## Pt3Cu2Ag [P-3m1]
r2SCAN results
Fermi-level density of states g(E_F) in the presence of SOC: 0.40 per eV per atom

## K2Mn3(SO4)3(OH)2·2H2O [Cmc21]
r2SCAN+U results
electric field gradient V_zz at K: 1.48 ×10²¹ V/m²
potassium electric field gradient (EFG) asymmetry parameter: 0.54
absolute value of the nuclear quadrupole coupling constant of potassium: 2.16 MHz
position of the highest-frequency peak in the potassium NQR spectrum: 1.13 MHz

## Fr2KInAs2 [Ibam]
r2SCAN+rVV10 results
E_hull: 0.0 meV atom⁻¹
calculated density: 5.64 g/cc
formation energy per atom including spin-orbit coupling: -0.628 eV atom⁻¹

## Mg4GaGe3 [Pmm2]
r2SCAN results
ħω_p: 4.47 eV
root mean square (RMS) electron velocity on the Fermi surface: 7.21 ×10⁵ m/s
ρλ: 19.5 ×10⁻¹⁶ Ω m²
minimum plasma frequency: 3.89 eV
max. plasma freq.: 5.33 eV
best-axis ρλ: 15.4 ×10⁻¹⁶ Ω m²

## BaPtBiSb [Cmcm]
r2SCAN+rVV10 results
average Bader volume of Ba: 28.0 Å3
average Bader volume of Pt: 27.0 Å3
average Bader volume of Bi: 26.2 Å3
average Bader volume of Sb: 35.4 Å3

## Ti2Fe3Sn [P63/mmc]
r2SCAN with spin–orbit coupling results
spin magnetisation: 0.55 T

## Zr4Ta3 [I4/mmm]
r2SCAN results
optical reflectivity R at 450 nm: 44 %
optical reflectivity R at 550 nm: 51 %
optical reflectivity R at 633 nm: 60 %
optical reflectivity R at 650 nm: 63 %

## BaCa2MgSi2O8 [P-3]
HSE06+BSE results
BSE refractive index at 589 nm: 1.879

## In12Sn3Sb [P4/mmm]
r2SCAN results
perceptual lightness L*: 94
redness (a*): 0.00
CIE b*: 0.00
CIE 1976 a,b chroma: 0.00

## Na2LiAgSe2 [Ibam]
r2SCAN with spin–orbit coupling results
valence-band spin-splitting energy: 0.00 meV
valence-band spin-splitting coefficient α: 0.00 eV Å
energy separation of the spin-split conduction bands: 0.00 meV
coefficient α of the linear-in-k spin splitting in the conduction band: 0.00 eV Å

## Lu5Ru2O12 [C2/m], (1 1 -2) slab, O-terminated, with RuO4 beneath, from the bulk band edges
r2SCAN results
valence band maximum below the vacuum level: 5.26 eV

## ZrMo2O8 [C2/m]
r2SCAN+rVV10 results
calculated density: 4.35 g/cc
energy above the convex hull of competing phases: 26 meV atom⁻¹
atomisation energy per atom: 6.25 eV atom⁻¹
observed: ZrMo2O8 (monoclinic, C2/c): density = 4.771 g/cm³ (powder, X-ray density, X-ray diffraction)